DFT results

When CsGe in C2/c (temperature: 300) is calculated with Boltzmann equation in PET-MAD, on a structure that the potential relaxed and DFT didn't, the directionally averaged lattice contribution to the thermal conductivity at 300 K (MLFF + BTE) is 0.24 W/m-K, the MLIP-BTE lattice thermal conductivity κ<sub>L</sub> in the best-conducting direction at 300 K is 0.26 W/m-K, the κ<sub>L</sub> along the lowest-κ direction at 300 K (MLIP, BTE) is 0.22 W/m-K, the max/min LTC anisotropy at 300 K (MLIP-BTE) is 1.20, the average isotopically pure lattice thermal conductivity at 300 K (BTE, machine-learning potential) is 0.24 W/m-K and the MLIP-BTE average phonon linewidth normalized by frequency at 300 K is 7.62 %.
When Cu<sub>3</sub>PdO<sub>4</sub> in Cmmm (temperature: 300) is calculated with Boltzmann equation in PET-MAD, on a structure that the potential relaxed and DFT didn't, the directionally averaged lattice contribution to the thermal conductivity at 300 K (MLFF + BTE) is 29.17 W/m-K, the MLIP-BTE lattice thermal conductivity κ<sub>L</sub> in the best-conducting direction at 300 K is 34.53 W/m-K, the κ<sub>L</sub> along the lowest-κ direction at 300 K (MLIP, BTE) is 26.36 W/m-K, the max/min LTC anisotropy at 300 K (MLIP-BTE) is 1.31, the average isotopically pure lattice thermal conductivity at 300 K (BTE, machine-learning potential) is 29.92 W/m-K and the MLIP-BTE average phonon linewidth normalized by frequency at 300 K is 1.14 %.